DFT results

* indium antimonide In3Sb2 [P-3m1]: MACE-MPA-0 (machine-learned potential) unit cell volume 160.7 Å³, number of atoms in the cell 5
* intermetallic RuGa2 [Fddd]: rVV10 unit cell volume (Z = 8) 355.2 Å³